Simulation summary

According to r2SCAN+rVV10 shifted to the HSE06 gap, TiSnCl6 (C2/m) has a refractive index at 589 nm in a direction 52° from the a axis of 3.30, an index of refraction along b at a wavelength of 589 nm of 2.18 and a refractive index at 589 nm at 36° to the c axis of 2.62.

At the r2SCAN+U+rVV10 level, VCoCuO4 (Imma, no. 74) shows a volume per atom of 10.5 Å3/atom.